Simulation summary

formula	symmetry	system	functional	dissolution energy of copper [eV]	ΔH_sol(Cu) at saturation [eV]	change in crystal volume on incorporating a single copper impurity [Å^3]	heat of solution at saturation minus that from the element [eV]
Al2Ti5N3	R-3m, rhombohedral	Cu at infinite dilution	DFT-r2SCAN	0.56	0.69	-0.9	0.14
HfTa2N2	R-3m, rhombohedral	Cu at infinite dilution	DFT-r2SCAN	1.25	1.25	-0.7	0.00